- Mg4TaNbN6 (Cm): r²SCAN mean interatomic distance between tantalum and its 4 nearest neighbouring atoms 1.947 angstrom, mean interatomic distance between niobium and its 4 nearest neighbouring atoms 1.951 angstrom